Computed values

WPd6Cu [P4/mmm]
functional: r²SCAN
elastic stiffness constant C11: 278 GPa
elastic stiffness constant C12: 170 GPa
elastic stiffness constant C13: 165 GPa
elastic stiffness constant C33: 259 GPa
elastic stiffness constant C44: 109 GPa
elastic stiffness constant C66: 105 GPa

BiCuTe2 [Pnma]
functional: r2SCAN+rVV10
elastic stiffness constant C11: 68.5 GPa
elastic stiffness constant C12: 21.7 GPa
elastic stiffness constant C13: 28.1 GPa
elastic stiffness constant C22: 78.0 GPa
elastic stiffness constant C23: 37.0 GPa
elastic stiffness constant C33: 56.3 GPa

Ca2IrN2 [I4/mmm]
functional: r²SCAN
elastic stiffness constant C11: 141 GPa
elastic stiffness constant C12: 50.2 GPa
elastic stiffness constant C13: 52.2 GPa
elastic stiffness constant C33: 275 GPa
elastic stiffness constant C44: 45.8 GPa
elastic stiffness constant C66: 62.6 GPa

YPdCu4 [P-6m2]
functional: r²SCAN
elastic stiffness constant C11: 190 GPa
elastic stiffness constant C12: 98.2 GPa
elastic stiffness constant C13: 91.3 GPa
elastic stiffness constant C33: 223 GPa
elastic stiffness constant C44: 38.5 GPa

CsC2N5 [C2/c]
functional: r²SCAN
elastic stiffness constant C46: 0.9 GPa

Sc2MgHf [P4/mmm]
functional: r²SCAN
elastic stiffness constant C11: 128 GPa
elastic stiffness constant C12: 11.9 GPa
elastic stiffness constant C13: 50.9 GPa
elastic stiffness constant C33: 81.5 GPa
elastic stiffness constant C44: 67.0 GPa
elastic stiffness constant C66: 16.4 GPa

Ni2PtSe4 [P-1]
functional: r²SCAN
elastic stiffness constant C44: 42.7 GPa
elastic stiffness constant C55: 37.8 GPa
elastic stiffness constant C66: 46.6 GPa
elastic stiffness constant C14: -18.5 GPa
elastic stiffness constant C15: 10.5 GPa
elastic stiffness constant C16: 3.3 GPa

ScZr2Bi [Cmcm]
functional: r²SCAN
elastic stiffness constant C44: 32.3 GPa
elastic stiffness constant C55: 66.4 GPa
elastic stiffness constant C66: 33.6 GPa